First-principles data

Calculations on orthorhombic As1 Ca1 Mg1 Sb1 Sr1 (space group Cmc21) (temperature: 600 K) with r2SCAN+rVV10 yield a 50% thermal conductivity accumulation frequency at 100 nm grain size of 50 1/cm and a 90% thermal conductivity accumulation frequency at 100 nm grain size of 129 1/cm.
Calculations on the Va_Sr× defect in monoclinic Mo1 N4 Sr3 (space group C2/c) (8f site at (0.19, 0.47, 0.8), Sr-rich conditions) with DFT-r2SCAN yield an unrelaxed defect formation energy of 6.77 eV and a Δμ_tot of 2 μ_B.
With DFT-HSE06, we obtain for the H_i–F_O center in sapphire (aluminium oxide) (remark: a lower state of F_O–H_i(+3) may be missing) an E_bind ((F_O–H_i)••• from F_O• + H_i• + h⁺, positive if bound) of -0.01 eV.
Calculations on the (01-18) surface plane of rhombohedral ordered Hg0.5Cd0.5Te (space group R3m) (terminated by HgTe (out of HgCdTe2) over HgCdTe2, from the bulk band edges) with DFT-HSE06 yield a surface ionisation energy of 5.56 eV.
With PET-OMat-S (machine-learned potential), we obtain for rhombohedral ordered Sr0.5Ca0.5S (space group R-3m) an average volume per atom of 25.6 Å³/atom.
Calculations on CuGa5Te8 (space group C2) with r2SCAN+rVV10 shifted to the HSE06 gap yield a calculated absorption edge offset above E_g of 0.71 eV, a lowest photon energy with direct absorption coefficient α_dir ≥ 10 μm⁻¹ of 2.11 eV, an α_direct at λ = 589 nm of 9.5 per μm and an ideal PCE at 0.5 μm absorber thickness (direct transitions only) of 17.4 %.
Calculations on tetragonal Ba1 Mn2 S5 Y1 (space group P4/mmm) with DFT-r2SCAN yield a Ba 5d partial density of states at the Fermi level per eV per Ba atom of 0.008, an Y 4d partial density of states at the Fermi level per eV per Y atom of 0.010, a Mn 3d partial density of states at the Fermi level per eV per Mn atom of 0.14 and a S 3p partial density of states at the Fermi level per eV per S atom of 0.090.
With r2SCAN+rVV10, we obtain for TlInZrSe3 (space group P21/m) an electric field gradient V_zz at Tl of -1.41 ×10²¹ V/m², an electric field gradient asymmetry η at the thallium nucleus of 0.72, an electric field gradient V_zz at In of -7.85 ×10²¹ V/m², an electric field gradient asymmetry η at the indium nucleus of 0.12, a magnitude of e²qQ/h at the In site of 146 MHz and a highest-frequency In NQR line of 24.4 MHz.